With HSE06 + spin-orbit coupling, we obtain for ordered GeTe0.875Se0.125 [R3m] a undoped Seebeck coefficient with scattering by density of states (300 K) of -635 μV/K, a undoped Seebeck coefficient with scattering by density of states (600 K) of -270 μV/K and a undoped Seebeck coefficient with scattering by density of states (900 K) of -125 μV/K. Calculations on InBiSeS2 [P2_1/m] with HSE06 + spin-orbit coupling yield a undoped Seebeck coefficient with scattering by density of states (900 K) of -701 μV/K.